Simulation summary

Compound, Space group, Functional, Result
rock-salt PbSe, Fm-3m, r²SCAN+rVV10, unit-cell volume (Z = 4) 231.5 Å³; volume per atom 28.94 Å³
body-centered cubic Pt, -, GGA-PBEsol, unit-cell volume 30.40 Å³; number of atoms in the cell 2; volume per atom 15.20 Å³
Nb₃Mo₃AlSn, R3, GGA-PBEsol, unit-cell volume (hexagonal axes) 397.0 Å³; number of formula units Z 3; volume per atom 16.54 Å³
chalcopyrite CuAlS₂, -, AM05, unit-cell volume 290.6 Å³; number of formula units Z 4
Tl₂BaTe₂, R3̄m, optB86b-vdW, unit-cell volume (hexagonal axes) 576.5 Å³; number of atoms in the cell 15
CdZnSiGeO₆, R3, GGA-PBEsol, unit-cell volume (hexagonal axes) 323.4 Å³; number of atoms in the cell 30
Ga₂Se₅, P2₁, r²SCAN+D4, unit-cell volume 375.6 Å³; number of atoms in the cell 14
LaNiHg, Cmcm, r²SCAN, unit-cell volume (12 atoms) 272.3 Å³
CaCu₄P₂, P4₂/mnm, r²SCAN, unit-cell volume (14 atoms) 198.4 Å³
Cm(CO₃)F, P6̄2m, r²SCAN, unit-cell volume 211.5 Å³; number of atoms in the cell 18
La₆In₂C, Fm3̄m, r²SCAN, unit-cell volume (36 atoms) 1107 Å³
Ba₂OsH₆, Fm3̄m, r²SCAN+rVV10, unit-cell volume 513.7 Å³; number of formula units Z 4
Sr₂FeAlO₅, Ima2, PBE+U, unit-cell volume (Z = 4) 486.0 Å³
α-BiB3O6, C2, r²SCANh, unit-cell volume (20 atoms) 226.2 Å³; volume per atom 11.31 Å³
AgNiCo3O8, C2/m, r²SCAN+U, unit-cell volume 298.2 Å³; number of atoms in the cell 26
InGaF₆, R3̄, SevenNet-l3i5 (machine-learned potential), unit-cell volume (hexagonal axes) 340.1 Å³; number of formula units Z 3